First-principles data

## K2NiF4-type Ca2GeO4, -1.5% biaxial strain in the (001) plane
B1WC results
computed smallest direct gap: 5.519 eV